Simulation summary

PdAsS (P213) / r2SCAN meta-GGA / unit cell volume 215.3 Å³ / number of atoms in the cell 12
BaCuAgO2 (No. 15) / HSE06 hybrid DFT / unit cell volume (20 atoms) 354.1 Å³
AlBN2 (No. 156) / r2SCAN meta-GGA / unit cell volume 32.87 Å³ / number of atoms in the cell 4
PdAl2 (No. 225) / DFT (PBEsol) / unit cell volume (12 atoms) 204.3 Å³ / volume per atom 17.02 Å³
Mg2Al (No. 63) / r2SCAN meta-GGA / unit cell volume (12 atoms) 240.2 Å³
Ti2Cd3 (Fdd2) / PET-OMat-S (machine-learned potential) / unit cell volume (Z = 8) 797.6 Å³
CaO2 (No. 64) / r2SCAN meta-GGA / unit cell volume 150.6 Å³ / number of atoms in the cell 12
Hf3Zr3RuBi2 (No. 189) / r2SCAN meta-GGA / unit cell volume 199.6 Å³ / number of atoms in the cell 9 / volume per atom 22.17 Å³
Ga3As2P (No. 156) / PET-MAD-S 1.6+D3(BJ) (machine-learned potential) / unit cell volume (6 atoms) 129.4 Å³ / volume per atom 21.57 Å³
Y4Ag4SeS3Te4 (No. 6) / r2SCAN meta-GGA / unit cell volume 418.8 Å³ / number of formula units Z 1
TcP3 (No. 62) / r2SCAN meta-GGA / unit cell volume 266.4 Å³ / number of atoms in the cell 16
MoPd2 (No. 166) / DFT (PBEsol) / unit cell volume (hexagonal axes) 132.6 Å³ / number of atoms in the cell 9
Y6Ir3CoNi2Zn3 (No. 44) / PET-MAD-S 1.6 (machine-learned potential) / unit cell volume (30 atoms) 573.8 Å³
Pd3GaSb (No. 11) / r2SCAN meta-GGA / unit cell volume 175.0 Å³ / number of atoms in the cell 10 / volume per atom 17.50 Å³
Cd2OS (No. 156) / r2SCAN meta-GGA / unit cell volume (Z = 1) 81.93 Å³ / volume per atom 20.48 Å³
TiHf2S2Se4 (C2) / rVV10 / unit cell volume 429.4 Å³ / number of formula units Z 2